1. Nb6Cr5Ni (space group Immm): HISS density of states within about 0.4 eV of the Fermi level 0.561 states/eV per atom
2. δ′-Ti2N: BEEF-vdW density of states within about 0.4 eV of the Fermi level 0.531 states/eV per atom